First-principles data

| compound | symmetry | theory | result |
|---|---|---|---|
| RbH (rubidium hydride) | P63/mmc | MS2 | cell volume V (Z = 2) 130.7 Å³ |
| epsilon-Ti2N | P42/mnm | GFN1-xTB (tight binding) | cell volume V (6 atoms) 73.88 Å³ |
| Ni21In2P6 | Fm-3m | r2SCAN | cell volume V (Z = 4) 1331 Å³ |
| Mn3Co5 | Im-3m | PET-OMat-S (machine-learned potential) | cell volume V 185.9 Å³; number of formula units Z 2; volume per atom 11.62 Å³ |